| Crystal | Symmetry | Functional | Result |
|---|---|---|---|
| CuSc₅S₈ | F4̄3m | r2SCAN | cell volume 1183 Å³; number of formula units Z 4 |
| Co3PdNi2 | P3m1 | PBEsol | cell volume (6 atoms) 67.42 Å³ |
| β-MoSi2 | P6422 | r2SCAN | cell volume 120.2 Å³; number of formula units Z 3 |
| AsP | C2 | PBE+D3(BJ) | cell volume (24 atoms) 469.4 Å³ |